First-principles data

At the r2SCAN meta-GGA level, Ti₂Ni₉Sb (space group P4/mmm) shows a heat of formation of -0.33 eV atom⁻¹.